Calculated properties

crystal & symmetry & method & result \\
\hline
cubic SnZrNi$_2$ & Fm-3m, #225 & MS2 & unit-cell volume 246.1 Å³; number of atoms in the cell 16 \\
orthorhombic WBa$_2$O$_3$N & Immm, #71 & r²SCAN & unit cell volume 219.0 Å³; number of formula units Z 2 \\
rhombohedral Ga$_4$InP$_4$As & R3m, #160 & r²SCAN & conventional cell volume (hexagonal axes) 654.4 Å³; number of formula units Z 3 \\
monoclinic YIn$_3$Sb$_2$Te$_6$ & Cm, #8 & HSE & volume of the unit cell (24 atoms) 826.7 Å³; volume per atom 34.45 Å³ \\
delafossite CuLaO$_2$ & - & GGA-PBEsol & volume of the conventional unit cell (hexagonal axes, Z = 3) 212.3 Å³; volume per atom 17.69 Å³ \\
1T-nickel ditelluride & P-3m1, #164 & PBE+D3(BJ) & unit cell volume (Z = 1) 65.21 Å³ \\
orthorhombic Au$_3$Ba$_4$Ra$_2$Sb$_3$ & Amm2, #38 & r2SCAN+rVV10 & unit-cell volume (Z = 2) 893.5 Å³ \\
CdHgBe2S4 & P3m1 & GGA-PBEsol & unit cell volume 153.7 Å³; number of formula units Z 1; volume per atom 19.21 Å³ \\